{"compound": "aluminum antimonide", "space_group": "P63/mmc", "system": "biaxially strained by +2% in the (0001) plane, cell otherwise fixed", "method": "DFT-HSE06", "near-Fermi-level density of states (DOS, window half-width ≈ 0.2 eV) [states/eV per atom]": 0.299, "Fermi velocity averaged over the Fermi surface [10⁵ m/s]": 8.652, "mean in-plane normal stress in the tension-positive convention [GPa]": 2.793}
{"compound": "Mg2C", "space_group": "Fm-3m", "system": "at 600 K", "method": "DFT-r2SCAN", "third-order force as a percentage of the second-order force for classical thermal displacements": 21, "percentage contribution of four-phonon processes to the scattering of heat-carrying phonons": 17, "percentage of κ_lat carried by phonon coherences": 7}